{"compound": "NaLiZnO2", "space_group": "P3m1, #156", "system": "under uniaxial strain of -1.2% in the [0001] direction", "method": "TASK", "calculated band gap [eV]": 3.42}
{"compound": "cadmium silicon diphosphide chalcopyrite", "method": "r2SCAN", "elastic constant (C11) [GPa]": 127, "elastic constant (C12) [GPa]": 59.0, "elastic constant (C13) [GPa]": 67.1, "elastic constant (C33) [GPa]": 110, "elastic constant (C44) [GPa]": 57.9, "elastic constant (C66) [GPa]": 54.1}
{"compound": "MnRh3As4", "space_group": "Pm", "method": "r2SCAN", "energy of formation [eV/atom]": -0.48}
{"compound": "BiInS2", "space_group": "P21/m, #11", "system": "(11-2)-oriented surface", "method": "r2SCAN+rVV10", "surface energy [J/m2]": 0.45}